When SrY<sub>3</sub>B<sub>4</sub>O<sub>12</sub> (R32) is calculated with r2SCAN, the field gradient Vzz (Sr) is -3.15 ×10²¹ V/m², the field gradient's asymmetry (Sr) is 0.00, the quadrupole coupling size (Sr) is 23.3 MHz, the highest NQR line (Sr) is 3.88 MHz, the field gradient Vzz (Y) is -5.06 ×10²¹ V/m² and the field gradient's asymmetry (Y) is 0.10. We ran r2SCAN on Os<sub>2</sub>BiO<sub>6</sub> (C2/c) and found that its states at the Fermi level is 0.31 per eV per atom. We ran LAK on OsBeSi (I4mm) and found that its calculated widest gap near the Fermi level is 0.852 eV and its calculated gap between filled and empty levels is 0.852 eV. When Mo<sub>2</sub>ScCsO<sub>8</sub> (P-3m1) is calculated with r2SCAN, the distance to the next valence band is 0.02 eV. When CaYMn2O6 (Pmn21) is calculated with r2SCAN+U, the field gradient Vzz (Mn) is -0.42 ×10²¹ V/m², the field gradient's asymmetry (Mn) is 0.91, the quadrupole coupling size (Mn) is 3.38 MHz and the highest NQR line (Mn) is 0.908 MHz. We ran r2SCAN on La2Ni6Al (P-3m1) and found that its bulk modulus is 109 GPa. When MgZn2-type Au<sub>2</sub>K is calculated with r2SCAN, the shear modulus is 25.0 GPa, the Young's modulus is 66.1 GPa, the Poisson ratio is 0.32, the density is 10.5 g/cm³, the hydrostatic bulk modulus is 61.8 GPa and the universal anisotropy index is 0.16. When Zr<sub>2</sub>AsTe<sub>2</sub> (R-3m) is calculated with r2SCAN+rVV10, the absorption of a small sphere in water (400 to 700 nm) is 11 μm²/μm³ and the absorption of a small sphere in water (700 to 1350 nm) is 8.4 μm²/μm³.